With r2SCAN, we obtain for Ca2Zr2N5 (space group P4/mmm) a DOS near EF (about ±0.2 eV) of 0.484 states/eV per atom.

Calculations on ZrLiSe₂ (space group P3̄m1) (-1.5% axial strain in the [0001] direction) with HSE06 yield a DOS near EF (about ±0.2 eV) of 0.350 states/eV per atom, an average vF of 5.993 10⁵ m/s, a total energy per atom referenced to zero strain of 1.260 meV per atom and a uniaxial stress σ (positive in tension) of -1.384 GPa.

With HSE06, we obtain for InBaGe (space group P3m1) a DOS near EF (about ±0.2 eV) of 0.372 states/eV per atom and an average vF of 6.314 10⁵ m/s.

Calculations on AuSi4P2 (space group C2/m) with mBEEF yield a DOS near EF (about ±0.2 eV) of 0.252 states/eV per atom.